Computed values

compound; symmetry; case; functional; δ(Ru) relative to metallic Ru [mm/s]; Ru quadrupole interaction eQV_zz [mm/s]; Vzz(Ru) [×10²¹ V/m²]; asymmetry parameter of the electric field gradient at Ru
TaNb3Ru2; Cmmm; 99Ru Mössbauer spectrum; r2SCAN meta-GGA; 0.03; 0.34; 4.42; 0.17
RuZnTeO₆; P4₂nm; Ru-99 Mossbauer data; r2SCAN meta-GGA; -0.26; 1.33; 17.1; 0.06
ScNi2RuC; P4/mmm; 99Ru Mössbauer spectrum; r2SCAN meta-GGA; -0.24; -0.60; -7.70; 0.00
Ru₂LaSb₂; I4/mmm; Ru-99 Mossbauer data; r2SCAN meta-GGA; -0.67; -0.16; -2.13; 0.00